DFT results

Within AM05, antiperovskite Ca3PbO (#221) is found to have a unit cell volume (5 atoms) of 111.5 Å³.

Pb5TeO8 (#14) was studied in hybrid DFT (HSE06), where its unit cell volume equals 994.0 Å³, its number of atoms in the cell equals 56 and its volume per atom equals 17.75 Å³.

Fe2InO4 (#1) was studied in r2SCAN+U, where its unit cell volume (7 atoms) equals 84.42 Å³.

BaSrBi2O2S3 (#8) was studied in HSE12s, where its unit cell volume (18 atoms) equals 428.7 Å³.

Within DFT (r2SCAN), Pd3RhSe4 (#10) is found to have a unit cell volume (16 atoms) of 317.1 Å³.

Lu3GaO6 (P21/c) was studied in DFT (r2SCAN), where its unit cell volume (20 atoms) equals 237.4 Å³.

Nb2VAu (#40) was studied in DFT (r2SCAN), where its unit cell volume (Z = 4) equals 268.6 Å³.

Within DFT (PBEsol), LaRhPb3 (#107) is found to have a unit cell volume (10 atoms) of 269.0 Å³.

Within hybrid DFT (HSE06), Pb4Sn2S2TeSe3 (#38) is found to have a unit cell volume (24 atoms) of 708.3 Å³ and a volume per atom of 29.51 Å³.

Ba3CaS4 (Pm-3m) was studied in DFT (PBEsol), where its unit cell volume equals 238.4 Å³, its number of atoms in the cell equals 8 and its volume per atom equals 29.80 Å³.

CaTh2I6 (#12) was studied in r2SCAN+rVV10, where its unit cell volume equals 692.5 Å³ and its number of formula units Z equals 2.

Within PBE+D3(BJ), SnReS3Se (#156) is found to have a unit cell volume of 121.2 Å³ and a number of formula units Z of 1.

Mg2Ni3O5 (#12) was studied in DFT (r2SCAN), where its unit cell volume equals 183.2 Å³ and its number of atoms in the cell equals 20.

Within r2SCAN+rVV10, Sr3NBi (#194) is found to have a unit cell volume (Z = 2) of 292.6 Å³.

MgBe3S3Se (Pmm2) was studied in DFT (r2SCAN), where its unit cell volume equals 136.0 Å³ and its number of atoms in the cell equals 8.

FePd7 (#225) was studied in DFT-LDA, where its unit cell volume equals 445.7 Å³ and its number of formula units Z equals 4.